Task: estimate the HSE06 result for cubic CrAl₄ (space group Im3̄m).
Answer: lowest optical phonon at the zone centre (negative if imaginary) -28.42 cm⁻¹

Q: What does PET-MAD-S 1.6+D3(BJ) (machine-learned potential) give for hexagonal LaFBr₂ (space group P6₃/mmc) (+1.5% uniaxial strain parallel to [112̄0])?
A: The lowest optical phonon at the zone centre (negative if imaginary) is 19.31 cm⁻¹.

Q: What does PET-OMat-S (machine-learned potential) give for tetragonal AgCuTlInSe₄ (space group I4̄)?
A: The lowest optical phonon at the zone centre (negative if imaginary) is 38.41 cm⁻¹.

Task: estimate the MACE-MPA-0 (machine-learned potential) result for hexagonal BaNi₃Ag₂ (space group P6/mmm) (constrained to the BaPt₃Ag₂ lattice).
Answer: lowest optical phonon at the zone centre (negative if imaginary) 39.88 cm⁻¹